[r2SCAN+U] TiV₂O₆ [Pmn2₁, No. 31]: maximum local moment m_max = 0.83 μB, saturation magnetization = 0.26 T, FM stabilisation energy against the most favourable competing order = 2 meV per magnetic atom
[r2SCAN meta-GGA] NbFe₂Rh₃ [P4/mmm, No. 123] (remark: the magnetic order is undecided): maximum local moment m_max = 3.13 μB, saturation magnetization = 0.86 T, absolute value of the spin polarization at E_F = 19 %, FM stabilisation energy against the most favourable competing order = 1 meV per magnetic atom
[r2SCAN+U] Ni2Ga2O5 [P21/m]: maximum local moment m_max = 1.71 μB, FM stabilisation energy against the most favourable competing order = -66 meV per magnetic atom
[r2SCAN meta-GGA] MnNi4 [I4/m]: maximum local moment m_max = 3.56 μB, saturation magnetization = 1.36 T, absolute value of the spin polarization at E_F = 57 %, FM stabilisation energy against the most favourable competing order = 57 meV per magnetic atom; vs expt.: Ni0.8Mn0.2 (alloy): ordered moment = 0.98 μB (for Mn, 96 K, in 20 kOe field, neutron diffuse scattering), saturation moment per atom = 0.43 μB (96 K, at elevated temperature, not extrapolated to 0 K, magnetization)
[r2SCAN+U] Sr2MnSbO6 [I4/m]: maximum local moment m_max = 3.34 μB, saturation magnetization = 0.37 T, FM stabilisation energy against the most favourable competing order = 8.4 meV per magnetic atom
[r2SCAN meta-GGA] Lu₆Nb₃C₈ [P1, No. 1]: maximum local moment m_max = 0.02 μB, saturation magnetization = 0.04 T, absolute value of the spin polarization at E_F = 54 %
[r2SCAN+rVV10] TcCCl₇ [P2₁/c, No. 14]: maximum local moment m_max = 1.85 μB, saturation magnetization = 0.00 T, FM stabilisation energy against the most favourable competing order = -2 meV per magnetic atom
[r2SCAN meta-GGA] La₃Ir₂O₁₀ [C2/m, No. 12]: maximum local moment m_max = 0.55 μB, saturation magnetization = 0.00 T, FM stabilisation energy against the most favourable competing order = -15.4 meV per magnetic atom
[r2SCAN+rVV10] VGa₃Sb₄ [P-43m, No. 215]: maximum local moment m_max = 2.07 μB, saturation magnetization = 0.00 T, FM stabilisation energy against the most favourable competing order = -28 meV per magnetic atom
[r2SCAN meta-GGA] FeCoNiCu [Pmmm, No. 47]: maximum local moment m_max = 3.08 μB, saturation magnetization = 1.45 T, absolute value of the spin polarization at E_F = 60 %, FM stabilisation energy against the most favourable competing order = 101 meV per magnetic atom
[r2SCAN meta-GGA] Hf₅Fe₂Cu [P6₃/mmc, No. 194] (remark: the magnetic order is undecided): maximum local moment m_max = 0.74 μB, saturation magnetization = 0.00 T, absolute value of the spin polarization at E_F = 0.00 %, FM stabilisation energy against the most favourable competing order = -2 meV per magnetic atom
[r2SCAN meta-GGA] Ca6MgZrIr [P4/nmm] (remark: the magnetic order is undecided): maximum local moment m_max = 0.09 μB, saturation magnetization = 0.02 T, absolute value of the spin polarization at E_F = 21 %